Calculated properties

PET-MAD-S 1.6 (machine-learned potential) run on orthorhombic MgZnSe₂ [Pmn2₁, no. 31] finished: energy relative to the ordered I-42d structure = -0.411 meV per atom